Computed values

When K₂BaBe₂F₈ [No. 166] is calculated with DFT (r2SCAN), the computed band gap is 8.4 eV.

We ran DFT (r2SCAN) on the Y-Ta pair (Y_Hf–Ta_Hf) in o-hafnium dioxide [No. 29] (remark: some electrons of Ta_Hf–Y_Hf(-4) may be the host's own; some electrons of Ta_Hf–Y_Hf(-5) may be the host's own; Ta_Hf–Y_Hf(-5) may not be converged) and found that its transition level above valence band (-4/-5) is 4.86 eV.

We ran DFT (r2SCAN) on Y₃Mg₂Zn [No. 123] and found that its formation energy is -0.2 eV per atom.

When VMnCoAl [No. 99] is calculated with DFT (r2SCAN), the log moment slope with log volume is 12.9 and the hydrostatic bulk modulus is 163 GPa.

When Sc₅AsSe₅ [No. 12] is calculated with DFT (r2SCAN), the permittivity at 633 nm (ε1) is 5.8 and the permittivity at 633 nm (ε2) is 2.4.

When Mg₃Hg₂Se₅ [No. 119] is calculated with r²SCAN+rVV10, the elastic constant (C11) is 77.2 GPa, the elastic constant (C12) is 32.4 GPa, the elastic constant (C13) is 46.1 GPa, the elastic constant (C33) is 60.4 GPa, the elastic constant (C44) is 22.5 GPa and the elastic constant (C66) is 8.8 GPa.

We ran DFT (r2SCAN) on FeCo3Al2 [P4/mmm] and found that its states at the Fermi level is 0.22 per eV per atom.

We ran DFT (r2SCAN) on Fe₆GaAl₅ [No. 65] and found that its formation energy is -0.2 eV per atom.